Computed values

Ag1 Cu1 Pt1 Sb1 (F$\bar{4}$3m) by PBEsol → softest optical mode frequency at q = 0 (negative if unstable) 88.81 cm-1